Computed values

crystal; symmetry; system; theory; remark; result
tetragonal CoMnFeO4; P4_122; -; r2SCAN+U; -; "NN Mn–O separation 1.94 angstrom; NN Co–O separation 1.96 angstrom; NN Fe–O separation 1.98 angstrom"
double perovskite Ca2FeWO6; P2_1/c; -; r2SCAN+U; -; "formation energy relative to the convex hull 0.0 meV per atom; density 5.85 g/cm³"
tetragonal La5Rh2Bi; I4/mcm; -; r2SCAN; -; "rhodium electric field gradient (V_zz) -0.45 ×10²¹ V/m²; asymmetry parameter η of the Rh EFG tensor 0.35; bismuth electric field gradient (V_zz) -1.94 ×10²¹ V/m²; asymmetry parameter η of the Bi EFG tensor 0.00; unsigned quadrupole coupling constant (QCC) of Bi 19.8 MHz; position of the highest-frequency peak in the bismuth NQR spectrum 3.30 MHz"
monoclinic DyScO2Se; P2_1/m; -; r2SCAN; -; "b-axis hole effective mass 0.31 m_e; hole eff. mass (8° from [101]) 1.9 m_e; hole eff. mass (17° from [10−1]) 13 m_e"
trigonal MnFeGe; P-3m1; neutral Ge vacancy, Ge-rich; r2SCAN; -; E_f 1.8 eV
monoclinic CeAg2O3; C2/m; -; r2SCAN; -; "density 6.40 g/cm³; energy relative to competing phases 112 meV per atom; cohesive energy (E_coh) 4.86 eV atom⁻¹"
monoclinic InSnIBr4; C2/m; -; r2SCAN+rVV10; -; "I 5p PDOS per atom integrated over occupied states 5.2; band center ε_5p − E_VBM of occupied I states -1.30 eV; Br 4p PDOS per atom integrated over occupied states 5.3; band center ε_4p − E_VBM of occupied Br states -2.10 eV"
hexagonal Zr3Rh2Sn3; P-62m; -; r2SCAN; -; formation enthalpy -0.7 eV atom⁻¹
CsAgCl2; P4/nmm; holes; HSE06+SOC; -; "thermoelectric power (TEP) at 300 K with doping of 1e+18 per cubic centimetre 671 μV K⁻¹; thermoelectric power (TEP) at 300 K with doping of 1e+19 per cubic centimetre 472 μV K⁻¹; thermoelectric power (TEP) at 300 K with doping of 1e+20 per cubic centimetre 274 μV K⁻¹; thermoelectric power (TEP) at 300 K with doping of 1e+21 per cubic centimetre 85 μV K⁻¹"
HfTa3N6; P21/m; -; r2SCAN; -; "Fermi-level DOS projected onto Hf 5d orbitals (per eV per Hf atom) 0.12; Fermi-level DOS projected onto Ta 5d orbitals (per eV per Ta atom) 0.46; Fermi-level DOS projected onto N 2p orbitals (per eV per N atom) 0.071"
SiO2(amorphous)/HfO2(largely crystalline) with a layer of 50% Sc–50% Ta mixed oxide containing 10.9×10¹⁴ cations/cm²; -; -; r2SCAN with HSE06's opening; "a learned potential made the glass; this method failed its lab check"; calculated band gap E_g of the slab 4.795 eV
NiZrS2; Pnma; -; HSE06; -; calculated E_g 0.5 eV